Formula & Symmetry & Case & Theory & Remark & E(0/+) - E_VBM [eV] & E_CBM - E(0/+) [eV] \\
\hline
Ruddlesden-Popper Ba2ZrO4 & I4/mmm & F on O's site, site 4e at 0 0 0.16 & HSE06 & further charges may be stable & 4.60 & 0.00 \\